Computed values

rhombohedral Sc2AsTe (R3m) was studied in r2SCAN, where its plasma frequency equals 2.88 eV, its rms Fermi velocity equals 3.54 ×10⁵ m/s, its resistivity times mean free path equals 21.9 ×10⁻¹⁶ Ω m², its lowest plasma frequency equals 1.36 eV, its highest plasma frequency equals 3.39 eV and its resistivity times mean free path along best axis equals 16.2 ×10⁻¹⁶ Ω m².
Holes in the valence band of rhombohedral Ag3Bi3SnSe8 (R-3m) was studied in r2SCAN + spin-orbit coupling (remark: The undoped crystal's own electrons and holes change the coefficient by 10 μV/K or more up to 10¹⁹ per cm³ at 300 K, up to 10²⁰ at 600 K and up to 10²⁰ at 900 K, and the second set's often at heavier doping and lower temperature too. Those values hang on the gap, and on giving electrons and holes the same relaxation time. r2SCAN usually makes a gap too narrow. HSE06 gives these bands a gap of 0.45 eV), where its Seebeck coefficient at 600 K (doping 1e+18 per cm³) equals 104 μV/K, its Seebeck coefficient at 600 K (doping 1e+19 per cm³) equals 148 μV/K, its Seebeck coefficient at 600 K (doping 1e+20 per cm³) equals 214 μV/K and its Seebeck coefficient at 600 K (doping 1e+21 per cm³) equals 110 μV/K.
Within r2SCAN with hybrid band edges, MgSiO3 deposited on ML MoS2 (remark: a learned potential made the glass; this method failed its lab check) is found to have an electron barrier of 2.913 eV and a hole barrier of 2.859 eV.
Within r2SCAN, monoclinic Ba2Pd6PtP (C2/m) is found to have an electrons per atom (filled shells, Ba 5p) of 6.0, a band centre from the Fermi level (filled shells, Ba 5p) of -13.19 eV, an electrons per atom (filled shells, Pd 4d) of 9.4, a band centre from the Fermi level (filled shells, Pd 4d) of -2.64 eV, an electrons per atom (filled shells, Pt 5d) of 9.2 and a band centre from the Fermi level (filled shells, Pt 5d) of -2.31 eV.
The (010) surface of PtSeTe (P21/m) (3.9 Å film) was studied in PBEsol, where its mean distance to the nearest neighbour equals 2.452 Å, its distance between the film's outermost nuclei equals 1.829 Å and its shortest distance between two atoms equals 2.404 Å.
Within r2SCAN, tetragonal LaCu2GaSi (I4mm) is found to have a shear modulus of 59.0 GPa, a Young's modulus of 149 GPa, a Poisson ratio of 0.26, a density of 6.82 g/cm³, a hydrostatic bulk modulus of 102 GPa and a universal anisotropy index of 0.19.
orthorhombic Ta7Mo5 (Cmmm) was studied in r2SCAN, where its reflectance (450 nm) equals 55 %, its reflectance (550 nm) equals 55 %, its reflectance (633 nm) equals 56 % and its reflectance (650 nm) equals 57 %.
tetragonal RbMg4P2As (P4/mmm) (+1.2% uniaxial strain along [100]) was studied in r2SCAN, where its calculated smallest direct gap equals 1.861 eV.
Mg2Ni3Zn (P63/mmc) was studied in r2SCAN, where its unscreened plasma energy of free electrons equals 4.22 eV, its least unscreened plasma energy over polarisations equals 3.70 eV, its plasmonic quality −ε1/ε2 at 633 nm equals 0.66, its sunlight absorbed by an opaque piece equals 35 %, its daylight through a 10 nm film equals 32 % and its mean interband ε2 from 800 to 2500 nm equals 40.
hexagonal SiB (P63/mmc) was studied in r2SCAN, where its shear modulus equals 36 GPa and its Young's modulus equals 101 GPa.
rhombohedral Ba8Rh3S (R-3m) was studied in r2SCAN+rVV10, where its electrons outside the atoms per formula unit equals 0.28.
Hf3TiSe5Te3 (P3m1) was studied in HSE06+D3(BJ), where its density of states within about 0.4 eV of the Fermi level equals 0.198 states/eV per atom, its shear modulus (Hill average) equals 30.92 GPa, its Young's modulus (Hill average) equals 73.73 GPa, its elastic constant C11 equals 108.6 GPa, its elastic constant C12 equals 18.77 GPa and its elastic constant C13 equals 13.57 GPa.
Within r2SCAN+U, hexagonal Sr3MnAsF5 (P63mc) is found to have a net magnetic moment of 0.00 μB/atom.
Within r2SCAN+rVV10, triclinic C12H10BrCuN6 (P-1) is found to have a quadrupole coupling size (Br) of 78.7 MHz and a highest NQR line (Br) of 43.5 MHz.
Within HSE06, cubic CsMnF3 (Pm-3m) is found to have an electronic permittivity of 2.47, a refractive index of 1.57, a birefringence of 0.000, a reflectance below the gap of 0.049 and an electronic polarisability of 6.38 Å³ per formula unit. Measurements on CsMnF3 (phase not stated) find a refractive index of 1.527 (298 K, mean index).
Within PET-MAD-S 1.6 (machine-learned potential), Zr2P2O (C2/m) (-3% biaxial strain in the (100) plane) is found to have a volume of 18.1 Å³/atom.
Within r2SCAN+rVV10, orthorhombic BaSrMgSb2 (Cmc21) is found to have a vibrational free energy (50 K) of 21 meV/atom, a vibrational free energy (100 K) of 14 meV/atom, a vibrational free energy (200 K) of -13 meV/atom, a vibrational free energy (298 K) of -52 meV/atom, a vibrational free energy (600 K) of -216 meV/atom and a vibrational free energy (1000 K) of -492 meV/atom.
monoclinic Sr2AgF7 (C2) was studied in r2SCAN, where its volume equals 16.8 Å³/atom.
Within HSE06, the tetragonal ZnSnP2(110)/cubic AlAs(110) heterojunction (remark: not checked against measurements) is found to have a valence offset (film less substrate) of 0.17 eV and a conduction offset (film less substrate) of -0.08 eV.
Within r2SCAN+rVV10, amorphous aluminum magnesium zirconium oxide (Al0.63Mg0.21Zr0.16O1.475) (remark: a learned potential made the glass) is found to have an electronic dielectric constant of 3.21 and a static dielectric constant of 12.2.
Fr2PbF4 (I4/mmm) was studied in r2SCAN shifted to the HSE06 gap + spin-orbit coupling, where its refractive index at long wavelengths equals 1.68, its electronic permittivity equals 2.83, its refractive index at 589 nm equals 1.72, its birefringence at long wavelengths equals 0.011, its birefringence at 589 nm equals 0.020 and its Abbe number equals 26.
monoclinic Y2Ag3BiS6 (C2/m) was studied in r2SCAN shifted to the HSE06 gap, where its calculated onset above band gap equals 0.71 eV, its onset of direct absorption at 10 per μm equals 2.86 eV, its direct absorption at 589 nm equals 0.00 per μm and its efficiency of an ideal solar cell 0.5 μm thick by direct absorption equals 8.1 %.
Mn2Co2RhIrAl2 (P-4m2) was studied in r2SCAN + spin-orbit coupling, where its orbital moments (spins along c, Rh) equals -0.027 μB, its orbital moments (spins along c, Al) equals 0.004 μB and its orbital moments (spins along [110], Rh) equals -0.012 μB.
Within r2SCAN, a vacancy of O next to a vacancy of Zr in monoclinic ZrO2 (P21/c) (remark: the host may rearrange around v_O–v_Zr(+2); a lower state of v_O–v_Zr(+2) may be missing; the host may rearrange around v_O–v_Zr(+1)) is found to have a transition level above valence band (+2/+1) of 0.20 eV.
rhombohedral Zr3Ta3Ir2 (R32) was studied in r2SCAN, where its density of states within about 0.4 eV of the Fermi level equals 0.770 states/eV per atom and its energy of mixing from Zr3Ir and Ta3Ir in the Pm-3n structure equals 57.42 meV/atom.
Within r2SCAN+rVV10, trigonal Sc2CI2 (P-3m1) is found to have a nearest neighbours (Sc–C) of 2.41 Å and a nearest neighbours (Sc–I) of 2.93 Å.
Within r2SCAN with HSE06 band edges, nitrogen substituting for oxygen (N_O) in α-BaHf(PO4)2 (site 8j at 0.03 0.26 0.31, in the growth that favours it most) is found to have a formation energy with Fermi level in mid gap of 1.54 eV.
Within r2SCAN, orthorhombic Ag5ZnGa2 (Immm) is found to have a quadrupole coupling size (Ga) of 17.8 MHz and a highest NQR line (Ga) of 8.99 MHz.
Within r2SCAN+rVV10, monoclinic In2Se5 (C2/m) is found to have an energy above hull of 55 meV/atom, a cohesive energy of 3.11 eV/atom and a density of 5.44 g/cm³.
Within r2SCAN, SrLa2O3S (R3m) is found to have a shear modulus of 40 GPa and a Young's modulus of 106 GPa.
LuAlSi2 (P-3m1) was studied in MACE-MPA-0 (machine-learned potential), where its lowest optical phonon at the zone centre (negative if imaginary) equals 82.06 cm⁻¹.
tetragonal V5Ru4Rh (P4/mmm) was studied in r2SCAN, where its states at the Fermi level per eV per atom of its element (V 3d) equals 1.26, its states at the Fermi level per eV per atom of its element (Ru 4d) equals 0.60 and its states at the Fermi level per eV per atom of its element (Rh 4d) equals 0.50.